Simulation summary

Q: What does r2SCAN give for a (0 1 1)-oriented surface of Hf2Mn4Si5 (Ibam) (remark: on (011), N next to Hf, H to Hf and Mn)?
A: The DFT-r2SCAN energy of side-by-side NH3 dissociation products is -2.11 eV.